Calculated properties

Compound  Symmetry  Method  Result
Sr3P  R-3m  r2SCAN+rVV10  interband ε2 (0.5 eV) 21; interband ε2 (0.75 eV) 15; interband ε2 (1 eV) 11; interband ε2 (1.25 eV) 7.2; interband ε2 (1.5 eV) 6.9; interband ε2 (2 eV) 5.4
Rh4Mg3Sc  R-3m  r²SCAN  interband ε2 (3 eV) 9.2; interband ε2 (5 eV) 7.5
ZnNiTi2  P4/mmm  r²SCAN  interband ε2 (0.5 eV) 55; interband ε2 (0.75 eV) 38; interband ε2 (1 eV) 36; interband ε2 (1.25 eV) 32; interband ε2 (1.5 eV) 20; interband ε2 (2 eV) 18
IrLaSiN  P4/nmm  r²SCAN  interband ε2 (0.5 eV) 0.18; interband ε2 (0.75 eV) 0.39; interband ε2 (1 eV) 0.30; interband ε2 (1.25 eV) 1.2; interband ε2 (1.5 eV) 6.1; interband ε2 (2 eV) 6.2
VCr3  Fm-3m  r²SCAN  interband ε2 (0.5 eV) 44; interband ε2 (0.75 eV) 15; interband ε2 (1 eV) 3.3; interband ε2 (1.25 eV) 4.9; interband ε2 (1.5 eV) 9.9; interband ε2 (2 eV) 30
anti-ReO3-type Na3N  -  r2SCAN+rVV10  interband ε2 (3 eV) 5.8; interband ε2 (5 eV) 1.2
Ga4InAg3La2  P-4m2  r²SCAN  interband ε2 (3 eV) 12; interband ε2 (5 eV) 6.4
Al3ZnIr4  Pmmm  r²SCAN  interband ε2 (3 eV) 12; interband ε2 (5 eV) 7.5
Ir9NiTi2  P4/mmm  r²SCAN  interband ε2 (0.5 eV) 153; interband ε2 (0.75 eV) 79; interband ε2 (1 eV) 52; interband ε2 (1.25 eV) 52; interband ε2 (1.5 eV) 42; interband ε2 (2 eV) 34
Sn4AuPd  P4/mmm  r²SCAN  interband ε2 (3 eV) 12; interband ε2 (5 eV) 5.3
ScFeBC  P4/nmm  r²SCAN  interband ε2 (3 eV) 12; interband ε2 (5 eV) 6.8
Pd4LaAs2  P4_2/mnm  r²SCAN  interband ε2 (0.5 eV) 46; interband ε2 (0.75 eV) 35; interband ε2 (1 eV) 34; interband ε2 (1.25 eV) 27; interband ε2 (1.5 eV) 19; interband ε2 (2 eV) 16
RuScY  I4mm  r²SCAN  interband ε2 (3 eV) 15; interband ε2 (5 eV) 8.9
Pt2IrMg8  C2/m  r²SCAN  interband ε2 (0.5 eV) 79; interband ε2 (0.75 eV) 41; interband ε2 (1 eV) 36; interband ε2 (1.25 eV) 33; interband ε2 (1.5 eV) 22; interband ε2 (2 eV) 12
AlMnFe2  F-43m  r²SCAN  interband ε2 (0.5 eV) 46; interband ε2 (0.75 eV) 31; interband ε2 (1 eV) 20; interband ε2 (1.25 eV) 18; interband ε2 (1.5 eV) 18; interband ε2 (2 eV) 17
Zn3Ir2Mg2  C2/m  r²SCAN  interband ε2 (0.5 eV) 17; interband ε2 (0.75 eV) 33; interband ε2 (1 eV) 31; interband ε2 (1.25 eV) 27; interband ε2 (1.5 eV) 22; interband ε2 (2 eV) 20
Pd4SrSi12  Im-3  r²SCAN  interband ε2 (3 eV) 18; interband ε2 (5 eV) 7.4
Al4AuBa3  Pmmn  r²SCAN  interband ε2 (3 eV) 10; interband ε2 (5 eV) 4.6
Sc3Te4  R3m  r2SCAN+rVV10  interband ε2 (0.5 eV) 2.4; interband ε2 (0.75 eV) 9.3; interband ε2 (1 eV) 8.1; interband ε2 (1.25 eV) 3.9; interband ε2 (1.5 eV) 6.2; interband ε2 (2 eV) 7.2
Rh3SmB  Pm-3m  r²SCAN  interband ε2 (0.5 eV) 17; interband ε2 (0.75 eV) 14; interband ε2 (1 eV) 10; interband ε2 (1.25 eV) 15; interband ε2 (1.5 eV) 18; interband ε2 (2 eV) 27
SnAlNi  F-43m  r²SCAN  interband ε2 (3 eV) 20; interband ε2 (5 eV) 9.6
Mo2PuSi2C  P4/mmm  r²SCAN  interband ε2 (0.5 eV) 30; interband ε2 (0.75 eV) 50; interband ε2 (1 eV) 41; interband ε2 (1.25 eV) 31; interband ε2 (1.5 eV) 25; interband ε2 (2 eV) 22
ZnRuY3  Fmmm  r²SCAN  interband ε2 (3 eV) 13; interband ε2 (5 eV) 6.2
GaZn5Sr6  Cmmm  r²SCAN  interband ε2 (3 eV) 3.8; interband ε2 (5 eV) 5.1